{"formula": "WMo3S7Te", "sg": "Pm", "case": "Nb_Mo (site 2 of 3), site fraction 1/12", "xc": "r2SCAN+D3(BJ)-ATM", "remark": "doubtful: it includes the strain energy of another functional's geometry", "substitution energy [eV]": -0.6}
{"formula": "Cs2GeCl6", "sg": "Fm-3m", "case": "S on Cl's site", "xc": "r2SCAN+rVV10 with HSE06 band edges", "emission width at 300 K (hole capture at charge -1) [eV]": 0.46}
{"formula": "Lu3HfCu4Sn4", "sg": "P-43m", "xc": "r2SCAN", "computed band gap [eV]": 0.0}
{"formula": "La2AsSe", "sg": "I4_1/amd", "case": "V_La^{×}, 32-atom host supercell, chemical potentials taken from the elemental phases", "xc": "HSE06", "remark": "doubtful: it includes the strain energy of another functional's geometry", "formation energy [eV]": 3.5}
{"formula": "TaFe2B2", "sg": "P2_1/m", "xc": "r2SCAN", "volume [Å³ per atom]": 10}
{"formula": "Ga4SbAs3", "sg": "P-43m", "xc": "r2SCAN and r2SCAN+rVV10", "static dielectric constant": 15}
{"formula": "HfZr3W2Re6", "sg": "Cm", "xc": "r2SCAN", "shear modulus [GPa]": 75, "Young's modulus [GPa]": 206}
{"formula": "BaLaAgTe3", "sg": "P2_1/m", "xc": "r2SCAN+rVV10", "field gradient Vzz (La) [×10²¹ V/m²]": -2.06, "field gradient's asymmetry (La)": 0.59, "quadrupole coupling size (La) [MHz]": 10.3, "highest NQR line (La) [MHz]": 2.12}
{"formula": "La4O4BrCl3", "sg": "P4mm", "xc": "r2SCAN", "electron mass (in the ab plane) [m_e]": 0.71, "electron mass (along c) [m_e]": 2.0}
{"formula": "α-quartz GeO2", "sg": "P3_121", "case": "Hf_Ge–V_Ge pair", "xc": "HSE06", "remark": "Hf_Ge–v_Ge(-2) can rearrange into a lower defect", "metastable transition level above valence band (-2/-3) [eV]": 5.00, "metastable transition level below conduction band (-2/-3) [eV]": 0.47}
{"formula": "MgNi6Sb", "sg": "Pmm2", "xc": "r2SCAN", "resistivity times mean free path along worst axis [×10⁻¹⁶ Ω m²]": 30.5}
{"formula": "Ba3Th2UN6", "sg": "C2/m", "xc": "r2SCAN", "plasma frequency [eV]": 2.33, "rms Fermi velocity [×10⁵ m/s]": 4.35, "resistivity times mean free path [×10⁻¹⁶ Ω m²]": 40.8, "lowest plasma frequency [eV]": 1.99, "highest plasma frequency [eV]": 2.64, "resistivity times mean free path along best axis [×10⁻¹⁶ Ω m²]": 33.4}
{"formula": "CoAsP", "sg": "P2_1", "xc": "r2SCAN", "shear modulus [GPa]": 119, "Young's modulus [GPa]": 285, "Poisson ratio": 0.20, "density [g/cm³]": 6.46, "hydrostatic bulk modulus [GPa]": 156, "universal anisotropy index": 0.69}
{"formula": "V3SiO", "sg": "Cmcm", "xc": "r2SCAN", "density [g/cm³]": 5.793, "mean distance to the nearest neighbour [Å]": 2.110, "lattice constant a [Å]": 2.598, "lattice constant b [Å]": 11.43, "lattice constant c [Å]": 7.603, "mean distance from the V site to its 2 nearest neighbours [Å]": 2.034}
{"formula": "Ta2Co2AlSb", "sg": "I-42d", "case": "valence-band holes", "xc": "HSE06+SOC", "Seebeck coefficient at 300 K (doping 1e+18 per cm³) [μV/K]": 540, "Seebeck coefficient at 300 K (doping 1e+19 per cm³) [μV/K]": 343, "Seebeck coefficient at 300 K (doping 1e+20 per cm³) [μV/K]": 166, "Seebeck coefficient at 300 K (doping 1e+21 per cm³) [μV/K]": 74}
{"formula": "(NO2)B2F7", "sg": "C2/c", "xc": "r2SCAN+rVV10", "magnetic moment [μB per atom]": 0.0}
{"formula": "YSc2Pd3", "sg": "P4/mmm", "xc": "r2SCAN with the coupling to phonons", "Sommerfeld coefficient γ in r2SCAN, with any correction for spin-orbit coupling [mJ/(mol K²)]": 11.94}
{"formula": "CrPSeS3", "sg": "C2/m", "case": "T = 600 K", "xc": "r2SCAN+rVV10", "cubic forces at classical thermal displacements percent of harmonic": 22, "four phonon percent of heat carrying phonons scattering": 11, "tunnelling percent of conductivity": 4}
{"formula": "Ba6AuP3", "sg": "P2_1/m", "xc": "HSE06", "computed least direct gap [eV]": 0.31, "computed band gap with spin-orbit coupling [eV]": 0.27, "computed least direct gap with spin-orbit coupling [eV]": 0.36}
{"formula": "CuAu2TaTe4", "sg": "P-42c", "case": "(100) surface", "xc": "r2SCAN", "surface energy [J/m²]": 0.3}
{"formula": "Cd3PbSe2Te2", "sg": "Fmm2", "xc": "HISS", "electron effective mass [electron masses]": 0.26}
{"formula": "NaTlI2", "sg": "R3m", "xc": "LDA", "formation energy [eV per atom]": -1.1}
{"formula": "RbF·H2O", "sg": "Pnma", "xc": "strained cells' stresses (r2SCAN)", "longitudinal modulus, as AMSET was given it [GPa]": 34}
{"formula": "K5Ti3F14", "sg": "P4/mnc", "xc": "r2SCAN+U", "energy above hull [meV/atom]": 0.0, "density [g/cm³]": 2.89}